Computed values

Q: What does BEEF-vdW give for KHCl2 (P21/m)?
A: The formation energy per atom is -1.33 eV/atom.

Task: estimate the r²SCAN+rVV10 result for orthorhombic copper tin telluride (Cu$_2$SnTe$_3$) (Fdd2).
Answer: formation energy per atom -0.15 eV/atom
Measurements on Cu2SnTe3 (phase not stated) find a formation enthalpy of -0.205 eV/atom (298 K, EMF).